Formula	Symmetry	System	Functional	Remark	Result
BaAuGe3	I4mm	-	r2SCAN meta-GGA	-	plasma energy 4.90 eV; RMS Fermi velocity 9.45 ×10⁵ m/s; electrical resistivity times electron MFP 20.5 ×10⁻¹⁶ Ω m²; ω_p,min 2.44 eV; largest principal value of ω_p 5.75 eV; resistivity scaling figure of merit ρλ for the best axis 15.2 ×10⁻¹⁶ Ω m²
ErRu2Ge2	I4/mmm	-	r2SCAN meta-GGA	-	formation energy per atom -0.69 eV per atom
SrMg2Sb2	P-3m1	-	r2SCAN meta-GGA	-	shear modulus 29 GPa; Young's modulus E 71 GPa
Ba4As2S	I-42d	calculated at 600 K	r²SCAN+rVV10	-	cubic-to-harmonic force ratio in percent at classical thermal displacements 27; four-phonon scattering as a percentage of all scattering of heat-carrying phonons 16; Wigner coherence term as a percentage of total κ_L 36
Sc6TeO12	R-3	under an applied pressure of 8 GPa	HSE06 hybrid DFT	-	strong optical absorption onset E_onset at 10 μm⁻¹ 6.675 eV; reflectivity R(λ = 589 nm) 10.50 %; real refractive index (589 nm) 1.959; imaginary refractive index (589 nm) 0.000; real refractive index (193 nm) 2.455; imaginary refractive index (193 nm) 0.093
Co2Si3	P-4c2	-	r2SCAN meta-GGA	-	mean Bader atomic volume of cobalt 11.9 Å^3; mean Bader atomic volume of silicon 11.9 Å^3
TiW2S2Se4	P3m1	-	rMS-RPBEl	-	DOS near E_F (about ±0.2 eV) 0.254 states/eV per atom
Ra2NbVO6	I4/mmm	-	r²SCAN+U shifted to the HSE06 gap	-	n(0) 2.25; high-frequency dielectric constant 5.06; real refractive index (589 nm) 2.34; Δn(λ → ∞) 0.030; double refraction for 589 nm light 0.037; direct absorption onset at α = 1 μm⁻¹ 3.40 eV
LaIrCoO6	P312	(11-20) surface, 10.1 Å film	r2SCAN meta-GGA	doubtful	largest atomic spin magnetic moment 1.955 μ_B
La2Pt3Al4Si	P-4m2	-	r2SCAN meta-GGA	-	aluminum 3p occupation number per atom 2.1; mean energy of the filled aluminum 3p states measured from the Fermi level -3.34 eV; silicon 3p occupation number per atom 2.8; mean energy of the filled silicon 3p states measured from the Fermi level -3.67 eV
Na2AuGa3	Cm	-	r2SCAN meta-GGA	-	V/N 20.3 Å³ per atom
Ag2CuIn	P3m1	under an applied pressure of 16 GPa	r2SCAN meta-GGA	-	unit cell dimension a 2.852 Å; length of lattice vector c 8.749 Å; crystal density 10.62 g cm⁻³; mean nearest-neighbour distance 2.667 Å; shortest In–neighbor distance in the first coordination shell 2.670 Å; distance from In to its farthest first-shell neighbor 2.887 Å
C17H17O5P	P21	-	r²SCAN+rVV10	-	CBM effective mass 43.00 m_e
Cu3BiSe4	Pmn21	point defect Cd_Cu (site 1 of 2), 1/12 substitution	r²SCAN+rVV10	-	DOS near E_F (about ±0.4 eV) 0.587 states/eV per atom
In24HfAs7Se24	P1	-	r²SCAN+rVV10	-	V/N 29.2 Å³ per atom
cubic CaSe(100) on a cubic Ge(100) substrate	-	-	r²SCAN+rVV10 with HSE06 band edges	-	barrier height for holes going from the film to the substrate -1.80 eV; barrier height for electrons going from the substrate to the film 0.377 eV